Calculations on Ir1 Ti4 Zr1 (space group C2/m) (+0.75% equibiaxial strain in (001)) with BEEF-vdW yield a theoretical band gap of 0.0 eV.